[DFT-r2SCAN] orthorhombic NiGe: elastic compliance S11 at 0 K = 8.66 1/TPa, elastic compliance S22 at 0 K = 10.2 1/TPa, elastic compliance S33 at 0 K = 8.01 1/TPa, elastic compliance S12 at 0 K = -5.12 1/TPa, elastic compliance S13 at 0 K = -2.18 1/TPa, elastic compliance S23 at 0 K = -2.64 1/TPa
[DFT-r2SCAN] TbMn2 (space group Cmcm, No. 63): PDOS(E_F) of terbium 5d orbitals per eV per atom of Tb = 0.86, PDOS(E_F) of manganese 3d orbitals per eV per atom of Mn = 0.50
[DFT-r2SCAN] GdZrAu2Ga2 (space group P-6m2): mean atomic volume = 19.8 Å³/atom
[r2SCAN+U] Zn2FeCr3O8 (space group R-3m, No. 166), calculated at 600 K: 100 × F_cubic/F_harmonic at classical thermal displacements = 21, percent of heat-carrying phonon scattering due to four-phonon processes = 9, percentage contribution of tunneling to thermal conductivity = 3
[DFT-r2SCAN] MoN (space group P6_3/mmc, No. 194): EFG tensor eigenvalue V_zz for N = 0.29 ×10²¹ V/m², η of the EFG at N = 0.00, N NQCC (absolute value) = 0.143 MHz, highest zero-field quadrupole resonance frequency of the N nuclei = 0.107 MHz
[r2SCAN+rVV10] film of Cu(111) on Ca2V2O7(001): minimum atom–atom distance between film and substrate = 1.99 angstrom, interface dipole = -0.701 eV
[DFT-PBEsol] BaCu4Se3 (space group Cmcm, No. 63), As atom occupying a Se lattice site (As_Se) (6-fold site), 1 out of 12: computed E_gap (HOMO-LUMO) = 0.000 eV
[DFT-r2SCAN] Li2SmAu3 (space group P4/mmm) (remark: 4f moments left out): total magnetic moment per atom = 0.00 μB/atom
[r2SCAN+rVV10] C6H10NO5P (space group P-1, No. 2): n-type DOS effective mass = 4.8 m_e, effective DOS N_c (T = 300 K) = 2.7e+20 cm^-3, energy separation to the next conduction band = 0.30 eV, hole effective mass = 9.0 m_e, hole DOS effective mass = 8.6 m_e, N_v at room temperature = 6.3e+20 cm^-3
[DFT-HSE06] Pb9O4Br10 (space group P4/n, No. 85): computed minimum direct band gap = 3.71 eV, computed energy gap including spin-orbit interaction = 3.05 eV, computed direct band gap with SOC = 3.12 eV
[r2SCAN+rVV10] C28H22N4O2 (space group P-1, No. 2): EFG tensor eigenvalue V_zz for O = -15.1 ×10²¹ V/m², η of the EFG at O = 0.26, O NQCC (absolute value) = 9.36 MHz, highest zero-field quadrupole resonance frequency of the O nuclei = 2.77 MHz
[r2SCAN + spin-orbit coupling] VRu3 (space group P6_3/mmc, No. 194): spin magnetisation = 0.06 T
[DFT-r2SCAN] Y3Ru2Zn9 (space group Immm, No. 71) (remark: metallic, and in good metals electrons carry most of the heat): K/μ = 2.41, v_l = 4.47 km s⁻¹, transverse speed of sound = 2.31 km s⁻¹, average sound speed v_avg = 2.58 km s⁻¹, T_D = 297 K, minimum lattice thermal conductivity κ_min = 0.76 W/mK
[DFT-r2SCAN] BaAu2Zn3 (space group C2/m, No. 12): L* value = 86, color coordinate a* = -1, CIELAB b* = 5, chroma C* = 5
[DFT (LDA)] Ba3Mg3In2Ga (space group P-62m, No. 189), +3% biaxial strain in (11-20), no Poisson relaxation: density of electronic states g(E) within roughly 0.2 eV on either side of the Fermi level = 0.955 states/eV per atom
[DFT-r2SCAN] AgZn3Ga3 (space group P6_3/m, No. 176): real permittivity ε′ at 633 nm = -44, imaginary permittivity ε″ at 633 nm = 21
[r2SCAN and HSE06] Y4CuO7 (space group C2/m): high-frequency dielectric constant ε_∞ = 4.21, ε_ion = 15.3, refractive index = 2.05, birefringence = 0.195, below-bandgap Fresnel reflectance = 0.119, α_e = 19.1 Å³ per formula unit
[DFT-r2SCAN] CaLaMg (space group I4mm, No. 107): interband contribution to ε_2 at 0.5 eV = 64, interband contribution to ε_2 at 0.75 eV = 73, interband contribution to ε_2 at 1 eV = 40, interband contribution to ε_2 at 1.25 eV = 27, interband contribution to ε_2 at 1.5 eV = 21, interband contribution to ε_2 at 2 eV = 12
[r2SCAN+rVV10] Ca6SbSe4 (space group Cmcm, No. 63): average Bader volume of Ca = 15.2 Å³, average Bader volume of Sb = 55.8 Å³, average Bader volume of Se = 38.5 Å³
[r2SCAN+rVV10] CsCuCl3 (space group P6122): total magnetic moment per atom = 0.00 μB/atom
[r2SCAN+U] V2P2O7 (space group C2/m, No. 12): elastic tensor component C11 = 271 GPa, elastic tensor component C12 = 65.0 GPa, elastic tensor component C13 = 98.7 GPa, elastic tensor component C22 = 193 GPa, elastic tensor component C23 = 125 GPa, elastic tensor component C33 = 196 GPa
[DFT-HSE06] amorphous Al0.55Si0.45OxNy (N/(N+O) = 0.28) (remark: a learned potential made the glass): computed gap with tail states = 4.477 eV
[DFT-r2SCAN] Lu2Ru2O7 (space group Fd-3m, No. 227): total magnetic moment per atom = 0.00 μB/atom
[r2SCAN with the coupling to phonons] Ti3Ru3AsP2 (space group P-6, No. 174): Sommerfeld coefficient γ (r2SCAN, SOC-corrected where applicable) = 31.19 mJ/(mol K²)